Simulation summary

1. FrRbAg2Te2 (P-3m1), at 4.5 GPa: PBEsol theoretical min. direct gap 0.693 eV
2. Ag2CuTaTe4 (#111), p-type transport: r2SCAN with spin–orbit coupling Seebeck coefficient at 600 K and a carrier concentration of 1e+18 cm⁻³ 560 uV/K, Seebeck coefficient at 600 K and a carrier concentration of 1e+19 cm⁻³ 365 uV/K, Seebeck coefficient at 600 K and a carrier concentration of 1e+20 cm⁻³ 192 uV/K, Seebeck coefficient at 600 K and a carrier concentration of 1e+21 cm⁻³ 76 uV/K